| formula | symmetry | functional | result |
|---|---|---|---|
| PdSeIBr | #2 | r2SCAN+rVV10 | density ρ 5.90 g/cm3; energy relative to competing phases 33 meV per atom; crystal binding energy relative to isolated atoms 2.79 eV/atom |
| defect chalcopyrite Ga2ZnSe4 | - | PET-OMAD-S (machine-learned potential) | elastic modulus C44 37.34 GPa; polycrystalline Poisson's ratio ν (Hill average) 0.230; polycrystalline P-wave velocity 3.820 km/s; transverse acoustic velocity vT in polycrystalline form 2.264 km/s; elastic-constant Debye temperature TD 260.6 K |